Computed values

r²SCAN+U run on Ni3Mo2O11Se in P-1, triclinic finished: me* (DOS) = 6.5 m_0, effective density of states in the conduction band at 300 K = 4.2e+20 cm⁻³, gap to the next-higher conduction band in the same spin channel = 0.01 eV, separation between Ec↑ and Ec↓ = 0.10 eV, effective mass (holes) = 3.6 m_0, hole DOS effective mass = 3.6 m_0
r²SCAN+rVV10 run on SnSrSe2 in P2_1/m, monoclinic finished: me* (DOS) = 0.84 m_0, effective density of states in the conduction band at 300 K = 1.9e+19 cm⁻³, energy of the next conduction band above the lowest one = 0.06 eV, effective mass (holes) = 0.23 m_0, hole DOS effective mass = 0.58 m_0, effective density of states in the valence band at 300 K = 1.1e+19 cm⁻³
r²SCAN+U run on Cr2Y2O7 in I4_1/a, tetragonal finished: me* (DOS) = 2.0 m_0, effective density of states in the conduction band at 300 K = 7.3e+19 cm⁻³, gap to the next-higher conduction band in the same spin channel = 0.16 eV, separation between Ec↑ and Ec↓ = 1.67 eV, effective mass (holes) = 3.4 m_0, hole DOS effective mass = 6.5 m_0
r²SCAN+rVV10 run on Rb4PaU3S12 in Im-3m finished: me* (DOS) = 7.0 m_0, effective density of states in the conduction band at 300 K = 4.6e+20 cm⁻³, gap to the next-higher conduction band in the same spin channel = 0.00 eV, effective mass (holes) = 0.62 m_0, hole DOS effective mass = 3.0 m_0, effective density of states in the valence band at 300 K = 1.3e+20 cm⁻³
r²SCAN+rVV10 run on SnCaK2Se4 in I-42m, tetragonal finished: me* (DOS) = 0.39 m_0, effective density of states in the conduction band at 300 K = 6.1e+18 cm⁻³, energy of the next conduction band above the lowest one = 1.67 eV, effective mass (holes) = 1.4 m_0, hole DOS effective mass = 2.1 m_0, effective density of states in the valence band at 300 K = 7.7e+19 cm⁻³
r2SCAN run on CaMg3GeN4 in Cm finished: me* (DOS) = 0.27 m_0, effective density of states in the conduction band at 300 K = 3.5e+18 cm⁻³, energy of the next conduction band above the lowest one = 2.38 eV, effective mass (holes) = 1.2 m_0, hole DOS effective mass = 3.5 m_0, effective density of states in the valence band at 300 K = 1.7e+20 cm⁻³
r2SCAN run on HfIn2MgO6 in R3, rhombohedral finished: me* (DOS) = 0.34 m_0, effective density of states in the conduction band at 300 K = 5e+18 cm⁻³, energy of the next conduction band above the lowest one = 2.53 eV, effective mass (holes) = 4.8 m_0, hole DOS effective mass = 7.2 m_0, effective density of states in the valence band at 300 K = 4.8e+20 cm⁻³
r2SCAN run on Zr3Ba4O10 in I4/mmm, tetragonal finished: me* (DOS) = 0.99 m_0, effective density of states in the conduction band at 300 K = 2.5e+19 cm⁻³, energy of the next conduction band above the lowest one = 0.05 eV, effective mass (holes) = 4.0 m_0, hole DOS effective mass = 7.4 m_0, effective density of states in the valence band at 300 K = 5e+20 cm⁻³
r2SCAN run on silver thioarsenate in I-42m, tetragonal finished: me* (DOS) = 0.17 m_0, effective density of states in the conduction band at 300 K = 1.7e+18 cm⁻³, energy of the next conduction band above the lowest one = 1.91 eV, effective mass (holes) = 1.1 m_0, hole DOS effective mass = 4.4 m_0, effective density of states in the valence band at 300 K = 2.3e+20 cm⁻³
r²SCAN+rVV10 run on C14H13N5O5S in P-1 finished: me* (DOS) = 11 m_0, effective density of states in the conduction band at 300 K = 8.7e+20 cm⁻³, energy of the next conduction band above the lowest one = 0.04 eV, effective mass (holes) = 12 m_0, hole DOS effective mass = 9.3 m_0, effective density of states in the valence band at 300 K = 7.1e+20 cm⁻³
r²SCAN+rVV10 run on UKRb2Te4 in P2/m, monoclinic finished: me* (DOS) = 7.7 m_0, effective density of states in the conduction band at 300 K = 5.4e+20 cm⁻³, gap to the next-higher conduction band in the same spin channel = 0.05 eV, effective mass (holes) = 1.3 m_0, hole DOS effective mass = 1.3 m_0, effective density of states in the valence band at 300 K = 3.5e+19 cm⁻³
r²SCAN+U run on Mg2MnSbO6 in P21/m finished: me* (DOS) = 3.6 m_0, effective density of states in the conduction band at 300 K = 1.7e+20 cm⁻³, gap to the next-higher conduction band in the same spin channel = 1.33 eV, effective mass (holes) = 4.3 m_0, hole DOS effective mass = 4.8 m_0, effective density of states in the valence band at 300 K = 2.6e+20 cm⁻³
r²SCAN+U run on ULuO4 in R-3m, rhombohedral finished: me* (DOS) = 8.8 m_0, effective density of states in the conduction band at 300 K = 6.5e+20 cm⁻³, gap to the next-higher conduction band in the same spin channel = 0.01 eV, effective mass (holes) = 6.3 m_0, hole DOS effective mass = 8.2 m_0, effective density of states in the valence band at 300 K = 5.9e+20 cm⁻³
r²SCAN+U+rVV10 run on MoN2F4 in P-1, triclinic finished: me* (DOS) = 28 m_0, effective density of states in the conduction band at 300 K = 3.7e+21 cm⁻³, gap to the next-higher conduction band in the same spin channel = 0.00 eV, hole DOS effective mass = 22 m_0, effective density of states in the valence band at 300 K = 2.6e+21 cm⁻³, separation of the two highest valence bands in the VBM spin channel = 0.00 eV
r²SCAN+rVV10 run on gallium dichloride in Pnna, orthorhombic finished: me* (DOS) = 0.95 m_0, effective density of states in the conduction band at 300 K = 2.3e+19 cm⁻³, energy of the next conduction band above the lowest one = 0.25 eV, effective mass (holes) = 2.7 m_0, hole DOS effective mass = 5.1 m_0, effective density of states in the valence band at 300 K = 2.9e+20 cm⁻³
r2SCAN run on PbSnAs2O8 in C2/m, monoclinic finished: me* (DOS) = 0.50 m_0, effective density of states in the conduction band at 300 K = 8.7e+18 cm⁻³, energy of the next conduction band above the lowest one = 1.90 eV, effective mass (holes) = 4.0 m_0, hole DOS effective mass = 10 m_0, effective density of states in the valence band at 300 K = 8.4e+20 cm⁻³